DFT results

- rhombohedral CdSe (R3m): WC volume of the unit cell (hexagonal axes) 511.1 Å³, number of atoms in the cell 18
- Y2RhPd (Fm-3m): DFT (r2SCAN) unit cell volume 330.4 Å³, number of formula units Z 4, volume per atom 20.65 Å³
- tetragonal FeCo3Al2 (P4/mmm): DFT (r2SCAN) unit cell volume (6 atoms) 68.52 Å³
- tetragonal CuHf2Bi3 (P-4m2): hybrid DFT (HSE06) unit-cell volume 141.2 Å³, number of atoms in the cell 6
- (NOF2)(BF4) (P1): r²SCAN+rVV10 volume of the conventional unit cell 103.1 Å³, number of atoms in the cell 9
- monoclinic La15BiMo8O48 (Cm): hybrid DFT (HSE06) volume of the unit cell (Z = 2) 2318 Å³
- orthorhombic NbMoCo2Si2 (Pmn2_1): hybrid DFT (HSE06) unit-cell volume 150.9 Å³, number of formula units Z 2, volume per atom 12.57 Å³
- monoclinic Ba3SrAg4Se6 (Cm): PET-OMat-S (machine-learned potential) unit-cell volume 799.3 Å³, number of atoms in the cell 28
- trigonal VTaTiC3 (P3m1): DFT (PBEsol) volume of the conventional unit cell 59.40 Å³, number of formula units Z 1, volume per atom 9.900 Å³
- Sr2ZrTiO6 (I4/m): DFT (r2SCAN) volume of the conventional unit cell (20 atoms) 258.0 Å³, volume per atom 12.90 Å³
- cubic Pt2Sn3Sb (Pn-3m): DFT (r2SCAN) unit-cell volume 277.2 Å³, number of atoms in the cell 12
- triclinic Mg4Zn3HgAs4 (P1): DFT (r2SCAN) conventional cell volume 252.2 Å³, number of atoms in the cell 12
- Pd (Fm-3m): revPBE volume of the conventional unit cell 62.45 Å³, number of atoms in the cell 4, volume per atom 15.61 Å³
- cubic Ni8Os6Be15 (Fm-3m): DFT (r2SCAN) conventional cell volume (Z = 4) 1086 Å³
- Pb2ThSi2O8 (R-3m): r²SCAN+rVV10 unit cell volume (hexagonal axes, 39 atoms) 513.6 Å³, volume per atom 13.17 Å³
- orthorhombic Li2Ta2P3Cl3 (Amm2): MACE-MPA-0 (machine-learned potential) (remark: doubtful: it relaxed to a cell whose proportions differ from the given one's by over 8%) conventional cell volume (Z = 2) 369.4 Å³
- tetragonal Y4Ru3Pd (P4/mmm): DFT-LDA volume of the conventional unit cell 149.8 Å³, number of atoms in the cell 8, volume per atom 18.73 Å³
- Fr2ThI6 (P-3m1): PET-MAD-S 1.6+D3(BJ) (machine-learned potential) conventional cell volume 440.6 Å³, number of atoms in the cell 9
- Cs2VI3F (Immm): DFT (r2SCAN) unit cell volume (Z = 2) 520.8 Å³, volume per atom 37.20 Å³
- γ-Cu3Sn: MACE-MPA-0 (machine-learned potential) unit cell volume (16 atoms) 232.3 Å³
- tetragonal Pt2Ag2Zn (I4/mmm): vdW-DF3-opt1 unit cell volume (10 atoms) 153.6 Å³
- cubic Mo3Pb (Pm-3n): DFT (r2SCAN) unit cell volume (Z = 2) 137.1 Å³
- trigonal BaFeO6I (P312): r²SCAN+rVV10 (remark: not the ground state) volume of the conventional unit cell (9 atoms) 134.9 Å³, volume per atom 14.99 Å³
- tetragonal CaCo2Si2 (I4/mmm): DFT (PBEsol) conventional cell volume 145.1 Å³, number of formula units Z 2